Computed values

We ran r²SCAN on tetragonal ZrRh₄In₃ in I4/mmm, no. 139 and found that its calculated density is 10.54 g/cm^3, its energy above the convex hull of competing phases is -2 meV per atom, its atomization energy per atom is 5.02 eV/atom and its density of states at the Fermi level is 0.41 per eV per atom.